Simulation summary

When Mg2K3Cl6F [I4/mmm, #139] is calculated with r2SCAN+rVV10, the formation energy is -2.46 eV/atom.

We ran PBE0 on Rb3Sb2Br9 [P-3m1, #164] and found that its formation energy is -1.24 eV/atom.

We ran SevenNet-0 (machine-learned potential) on ordered TaSe1.25S0.75 [Cm, #8] (remark: doubtful: it includes the strain energy of another functional's geometry) and found that its formation energy is -0.89 eV/atom.

We ran r2SCAN+U on NpSr2Cs2O6 [C2/m, #12] and found that its formation energy is -2.78 eV/atom.

We ran HSE on Li2LaInO4 [I-42m] and found that its formation energy is -2.35 eV/atom.

When Mg4Cu8Ge4Te15S [Cm, #8] is calculated with HSEsol, the formation energy is -0.40 eV/atom.

We ran r²SCAN on TaSi [P213, #198] and found that its formation energy is -0.46 eV/atom.

We ran HSE on barium thorate (BaThO3) [R3c, #161] and found that its formation energy is -3.44 eV/atom.

We ran LDA on CsAlTe2 [C2/c] and found that its formation energy is -0.86 eV/atom.

We ran GGA-PBEsol on ordered Zr0.5Ti0.5B [P21/c, #14] and found that its formation energy is -0.76 eV/atom.

When PdCu2K2Br6 [C2/m, #12] is calculated with r2SCAN+rVV10, the formation energy is -0.94 eV/atom.

We ran r²SCAN on Cu3Zr3C [Fd-3m, #227] and found that its formation energy is -0.40 eV/atom.